Computed values

Li2CdZrSe4 (P2/m)
functional: r2SCAN shifted to the HSE06 gap
calculated E_onset − E_g: 0.25 eV
direct absorption onset at α = 10 μm⁻¹: 2.35 eV
α at 589 nm (direct transitions only): 3.5 per μm
η_max of an ideal 0.5 μm thick solar cell (direct transitions only): 25.7 %

(HBr)2(Se2Br2) (P1)
functional: r2SCAN+rVV10 shifted to the HSE06 gap
calculated E_onset − E_g: 0.03 eV
direct absorption onset at α = 10 μm⁻¹: 2.24 eV
α at 589 nm (direct transitions only): 0.00 per μm
η_max of an ideal 0.5 μm thick solar cell (direct transitions only): 18.0 %

BiRb2ScTe4 (P2/m, #10)
functional: r2SCAN+rVV10 shifted to the HSE06 gap
calculated E_onset − E_g: 0.04 eV
direct absorption onset at α = 10 μm⁻¹: 2.30 eV
α at 589 nm (direct transitions only): 0.00 per μm
η_max of an ideal 0.5 μm thick solar cell (direct transitions only): 18.9 %

Cl4Cs2I2Ti (I4/mmm, #139)
functional: r2SCAN+rVV10 shifted to the HSE06 gap
calculated E_onset − E_g: 0.12 eV
direct absorption onset at α = 10 μm⁻¹: 2.68 eV
α at 589 nm (direct transitions only): 0.00 per μm
η_max of an ideal 0.5 μm thick solar cell (direct transitions only): 12.5 %

RbKRhF6 (P3m1)
functional: r2SCAN shifted to the HSE06 gap
calculated E_onset − E_g: 0.09 eV
direct absorption onset at α = 10 μm⁻¹: 3.47 eV
α at 589 nm (direct transitions only): 0.00 per μm
η_max of an ideal 0.5 μm thick solar cell (direct transitions only): 5.0 %

Mn2S4Zr (P4122, #91)
functional: r2SCAN shifted to the HSE06 gap
calculated E_onset − E_g: 0.54 eV
direct absorption onset at α = 10 μm⁻¹: 2.61 eV
α at 589 nm (direct transitions only): 2.9 per μm
η_max of an ideal 0.5 μm thick solar cell (direct transitions only): 18.6 %

AgCu2LiO2 (Ibam, #72)
functional: r2SCAN shifted to the HSE06 gap
calculated E_onset − E_g: 0.09 eV
direct absorption onset at α = 10 μm⁻¹: 3.07 eV
α at 589 nm (direct transitions only): 0.00 per μm
η_max of an ideal 0.5 μm thick solar cell (direct transitions only): 16.8 %